First-principles data

Compound, Symmetry, Functional, Remark, Result, experiment
Ba₃WInP₄, "C2/c, No. 15", DFT-r2SCAN, -, density 5.19 g/cm³; energy above competing phases 71 meV/atom; cohesive energy 4.26 eV/atom; states at Fermi level 0.15 per eV per atom, -
K₄SnO₄, "P1̄, No. 2", DFT-r2SCAN, -, density 3.13 g/cm³; energy above competing phases -99 meV/atom; cohesive energy 3.68 eV/atom, density = 3.12 g/cm³
55SiO₂-36CaO-9MgO glass (mol%), -, r²SCAN+rVV10, a learned potential made the glass, density 2.75 g/cm³, -
In₂SnO₄, "Fd3̄m, No. 227", DFT-r2SCAN, -, density 6.60 g/cm³; energy above competing phases 157 meV/atom; cohesive energy 4.34 eV/atom, -
Co₄₇B₂₇Fe₁₃Hf₁₃ glass, -, DFT-r2SCAN, a learned potential made the glass, density 9.469 g/cm³; formation energy -0.142 eV/atom, -
MgPd, "P4/mmm, No. 123", DFT-r2SCAN, -, density 6.93 g/cm³; cohesive energy 3.62 eV/atom; states at Fermi level 0.322 per eV per atom, -
BaIn₂Sn₂As₂, "R3̄m, No. 166", r²SCAN+rVV10, -, density 5.72 g/cm³; energy above competing phases 21 meV/atom; cohesive energy 3.49 eV/atom; states at Fermi level 0.01 per eV per atom, -
UCu₂As₂, "P3̄m1, No. 164", DFT-r2SCAN, -, density 9.11 g/cm³; energy above competing phases -1 meV/atom; states at Fermi level 0.34 per eV per atom, -
PbTeO₃, "P4₁, No. 76", r²SCAN+rVV10, -, density 7.62 g/cm³; energy above competing phases -13 meV/atom; cohesive energy 4.10 eV/atom, "PbTeO3 (plumbotellurite, α, orthorhombic): density = 7.2 g/cm³"
BaSnWO6, P312, DFT-r2SCAN, -, density 6.275 g/cm³; mean distance to the nearest neighbour 2.032 Å; lattice constant a 5.382 Å; lattice constant c 5.653 Å; mean distance from the Ba site to its 6 nearest neighbours 2.728 Å, -
Y₂HfO₅, "C2/c, No. 15", DFT-r2SCAN, -, density 6.65 g/cm³; energy above competing phases 79 meV/atom; cohesive energy 7.40 eV/atom, -
Ag₃SbTe₃, "R3c, No. 161", r²SCAN+rVV10, -, density 6.90 g/cm³; energy above competing phases 52 meV/atom; cohesive energy 2.88 eV/atom, -
ordered Sn₀.₂₅Ge₀.₂₅Si₀.₅, "I4̄2d, No. 122", r²SCAN+rVV10, -, density 4.30 g/cm³; energy above competing phases 96 meV/atom; cohesive energy 4.19 eV/atom, -
UO3, Cmcm, r²SCAN+rVV10, -, density 8.30 g/cm³; energy above competing phases 101 meV/atom; cohesive energy 6.78 eV/atom, UO3 (orthorhombic): density = 7.29 g/cm³ (printed as relative density)
Ni₄O₃(OH)₂, "P3̄m1, No. 164", r²SCAN+U+rVV10, -, density 5.75 g/cm³; energy above competing phases 14 meV/atom, -
Si₂₆Ge₂₅Te₂₅Se₂₄ glass, -, r²SCAN+rVV10, a learned potential made the glass, density 4.337 g/cm³; Young's modulus 30.165 GPa; mean coordination 2.997; mean bond length 2.471 Å; formation energy -0.059 eV/atom, -